[r2SCAN] CaSiH (Cmcm): unit cell volume (12 atoms) = 201.5 Å³
[r2SCAN] Zr3O2 (#178): unit cell volume = 451.5 Å³, number of atoms in the cell = 30
[MACE-MPA-0 (machine-learned potential)] Al3NiRuIr (#156): unit cell volume (6 atoms) = 79.11 Å³
[PBEsol] Cr2HfBaO7 (#74): unit cell volume (44 atoms) = 514.9 Å³
[rVV10] H4SnNCl3 (#146) (remark: doubtful: it relaxed to a cell whose proportions differ from the given one's by over 8%): unit cell volume (hexagonal axes, Z = 3) = 517.1 Å³, volume per atom = 19.15 Å³
[vdW-DF2] In8Ir2CaSr (#25): unit cell volume = 323.7 Å³, number of formula units Z = 1
[WC] PbNa6O5 (#107): unit cell volume (24 atoms) = 337.7 Å³
[r2SCANh+SOC] SnCaTe2 (#12): unit cell volume = 259.6 Å³, number of formula units Z = 2
[r2SCAN] Cd2SrCs3F9 (#164): unit cell volume = 285.9 Å³, number of formula units Z = 1, volume per atom = 19.06 Å³
[r2SCAN] Mn3La2BaN6 (#5): unit cell volume (Z = 2) = 368.4 Å³
[LDA] CdSn2O3 (#67): unit cell volume = 394.2 Å³, number of atoms in the cell = 24
[MACE-MPA-0 (machine-learned potential)] KCaP (P4/nmm): unit cell volume (Z = 2) = 184.8 Å³
[PET-OMAD-S (machine-learned potential)] AuLiH2 (#166): unit cell volume (hexagonal axes) = 120.5 Å³, number of atoms in the cell = 12
[PBEsol] O3-type sodium chromium disulfide: unit cell volume (hexagonal axes) = 208.6 Å³, number of formula units Z = 3, volume per atom = 17.38 Å³
[optB88-vdW] FeNi (#187): unit cell volume = 22.35 Å³, number of atoms in the cell = 2
[PBEsol] Na2TlInBr4 (Imma): unit cell volume = 975.3 Å³, number of atoms in the cell = 32
[HSE06] Al2AgO3I (#8): unit cell volume (Z = 2) = 227.6 Å³
[r2SCAN+D3(BJ)] GaIn2AlPSb3 (#6): unit cell volume (8 atoms) = 234.4 Å³
[r2SCAN+rVV10] Ag2Pt (#63): unit cell volume = 194.3 Å³, number of formula units Z = 4
[r2SCAN+rVV10] Bi2Y4PTe (#10): unit cell volume (Z = 1) = 226.6 Å³
[r2SCAN+U+rVV10] Pt3MnO6 (#65): unit cell volume = 226.8 Å³, number of formula units Z = 2
[r2SCAN] Al2GaAs3 (#71): unit cell volume (Z = 2) = 222.2 Å³
[rVV10] TiS3 (P21/m): unit cell volume (8 atoms) = 152.9 Å³
[MACE-MPA-0 (machine-learned potential)] LiTlSSe (I212121): unit cell volume (Z = 4) = 420.7 Å³